1. As2CaMg2 (P-3m1, no. 164), vacancy on the arsenic sublattice: r2SCAN with HSE06 band edges (remark: further charges may be stable) transition level above valence band (+2/+1) 0.13 eV, transition level below conduction band (+2/+1) 1.78 eV, transition level above valence band (+1/0) 1.88 eV, transition level below conduction band (+1/0) 0.03 eV
2. AlHfIrRu (F-43m, no. 216), uniaxial strain ∥ [111]: -1%: DFT (r2SCAN) (remark: without LO-TO splitting) highest zone-center phonon 298 cm-1
3. Er2Ga5Pd3 (Cmc21, no. 36), (001) surface plane: DFT (r2SCAN) surface energy 1.28 J/m2
4. HfTe3 (10-1)/AgAlTe2 (101): r2SCAN+rVV10 shortest distance across 2.81 Å, interface dipole -0.316 eV
5. Te3Y2 (Fddd, no. 70): G0W0 with spin-orbit coupling computed band gap 1.48 eV
6. Cu2RhTa (I-4m2, no. 119): DFT (r2SCAN) states at the Fermi level per eV per atom of its element (Ta 5d) 1.27, states at the Fermi level per eV per atom of its element (Rh 4d) 0.28, states at the Fermi level per eV per atom of its element (Cu 3d) 0.12
7. Rb2AmBr6 (C2/m): r2SCAN+rVV10 shifted to the HSE06 gap refractive index at long wavelengths 2.26, electronic permittivity 5.09, refractive index at 589 nm 1.62, birefringence at long wavelengths 0.457, birefringence at 589 nm 0.234, onset of direct absorption at 1 per μm 1.16 eV
8. MgHfZn6 (Amm2): DFT (r2SCAN) quadrupole coupling size (Hf) 571 MHz, highest NQR line (Hf) 116 MHz
9. antiperovskite OSnSr3 (Pm-3m, no. 221), lanthanum replacing strontium: r2SCAN+rVV10 with HSE06 band edges transition level above valence band (+1/0) 0.16 eV, transition level below conduction band (+1/0) 0.00 eV
10. AlFe2V (Fm-3m, no. 225): r2SCAN, of the electrons alone, at long wavelengths refractive index 5.765, birefringence 0.000
11. AgF5Pt (C2/c, no. 15): DFT (r2SCAN) r2SCAN gap without the coupling 0.48 eV
12. MgCd (Pmma): DFT (r2SCAN) absorption of a small sphere in water (400 to 700 nm) 5.9 μm²/μm³, absorption of a small sphere in water (700 to 1350 nm) 1.5 μm²/μm³
13. AlPd4Sn3Sr2 (P-4m2, no. 115): DFT (r2SCAN) formation energy -0.75 eV/atom
14. CaCo2Ni3 (Cmmm, no. 65): DFT (r2SCAN) density 6.76 g/cm³, energy above competing phases 66 meV/atom, cohesive energy 4.26 eV/atom, states at Fermi level 0.74 per eV per atom
15. MnFe3B4 (Pm), (012) surface, ending in 2 B over MnFe: DFT (r2SCAN) work function 4.86 eV
16. BiIrO3 (Cc): r2SCAN+rVV10 magnetic moment 0.00 μB/atom